Simulation summary

| Crystal | Space group | Case | Theory | Isomeric shift of Eu referred to EuF3 [mm/s] | Quadrupole coupling eQV_zz at the Eu site [mm/s] | Electric field gradient (EFG) Vzz at europium nuclei [×10²¹ V/m²] | Asymmetry parameter of the electric field gradient at Eu |
|---|---|---|---|---|---|---|---|
| KEuPS4 | #62 | recoil-free γ-ray resonance absorption by europium-151 | r²SCAN+rVV10 | -12.7 | -10.67 | -8.49 | 0.44 |